First-principles data

We ran PBE on Fe₇Pt (Cmmm, no. 65) (remark: another spin order may be lower) and found that its magnetic moment is 18.55 μB/formula unit.
When YTi15S32 (R-3m) is calculated with r²SCANh, the magnetic moment is 0.00 μB per formula unit.
When K₂Nb₃Se₆ (P6₃/mcm, no. 193) is calculated with r²SCAN, the total magnetic moment is 0.00 μB/formula unit.
When Bi₂RuAlO₆ (I4/m, no. 87) is calculated with LDA (remark: another spin order may be lower), the magnetic moment is 0.88 μB per formula unit.
We ran r²SCAN+rVV10 on CsFeScSe₃ (Cmcm, no. 63) and found that its magnetic moment is 0.00 μB/formula unit.
We ran r²SCAN on Ba₄NbV₆O₁₆ (I4̄3m, no. 217) (remark: another spin order may be lower) and found that its total spin moment per formula unit is 10.99 μB.
We ran PBE on YNi₂Si (P6₃/mmc, no. 194) and found that its total spin moment per formula unit is 0.00 μB.
When Sc₄Sb₃Se (Cmmm, no. 65) is calculated with r²SCAN, the magnetic moment is 0.00 μB per formula unit.
We ran r²SCAN on KLiPuO3 (P21/m) and found that its total magnetic moment is 4.00 μB/formula unit.
When Fe3CoPt12 (P4/mmm) is calculated with r²SCAN, the total spin moment per formula unit is 0.00 μB.
When NbMoCo₆ (P6̄m2, no. 187) is calculated with r²SCAN, the total magnetic moment per formula unit is 2.90 μB.
When Fe₁₀Co₁₂AlIn (C2/m, no. 12) is calculated with r²SCAN (remark: another spin order may be lower), the net moment per formula unit is 49.78 μB.
We ran r²SCAN+U on BaLaF₅ (C2/c, no. 15) and found that its magnetic moment is 0.00 μB/formula unit.
When SnMo6Se8 (R-3) is calculated with r²SCAN+rVV10, the total magnetic moment is 0.00 μB per formula unit.
When Mn₂Fe₅In (I4/mmm, no. 139) is calculated with LDA (VWN) (remark: another spin order may be lower), the total spin moment per formula unit is 10.63 μB.
When ZrV₂S₄ (Cm, no. 8) is calculated with LDA, the magnetic moment per formula unit is 0.21 μB.
We ran r²SCAN on Na₃V₅O₁₂ (C2/c, no. 15) (remark: the magnetic order is undecided) and found that its net moment is 4.0 μB/formula unit.
We ran LDA on VPt2S5Se (P3m1) (remark: another spin order may be lower) and found that its total magnetic moment is 0.99 μB/formula unit.
When K₃Ag₃As₂ (R3̄m, no. 166) is calculated with HSE06, the magnetic moment per formula unit is 0.00 μB.
When 1T-chromium diselenide is calculated with vdW-DF-cx, the total magnetic moment per formula unit is 2.20 μB.
We ran r²SCAN on NaMnBeGe₂ (P4/nmm, no. 129) and found that its magnetic moment is 0.00 μB/formula unit.
We ran mTASK on ZrVI₆ (P3̄1m, no. 162) (remark: other calculations of this phase find no net moment) and found that its net magnetic moment is 3.00 μB per formula unit.
We ran r²SCAN on GdPd₂Ga₃ (P6/mmm, no. 191) (remark: other calculations of this phase find no net moment) and found that its total magnetic moment is 7.16 μB per formula unit.
We ran r²SCAN on Ti₅TaC₃ (C2/m, no. 12) and found that its total magnetic moment is 0.00 μB per formula unit.